We ran r2SCAN+rVV10 on RuAu₂Te₃ [C2/c] and found that its unit cell volume (Z = 16) is 2164 Å³.
We ran r2SCAN on IrGe [Pnma] and found that its unit cell volume (Z = 4) is 125.4 Å³ and its volume per atom is 15.68 Å³.
When CdAs2 [P41212] is calculated with HSE06, the unit cell volume is 661.5 Å³ and the number of atoms in the cell is 24.
When ZnTi₃B₄ [P6̄m2] is calculated with r2SCAN, the unit cell volume is 85.20 Å³ and the number of formula units Z is 1.
We ran r2SCAN on YLa₃Cs₄O₈ [R3̄m] and found that its unit cell volume (hexagonal axes, 48 atoms) is 984.5 Å³.
We ran PBEsol on rock-salt ZnO [Fm-3m] and found that its unit cell volume (Z = 4) is 78.08 Å³.
When TiMo5 [P-3m1] is calculated with EAM (force field), the unit cell volume (6 atoms) is 95.51 Å³ and the volume per atom is 15.92 Å³.
When La2PtCuGe2 [P-6m2] is calculated with LDA, the unit cell volume is 128.3 Å³, the number of atoms in the cell is 6 and the volume per atom is 21.39 Å³.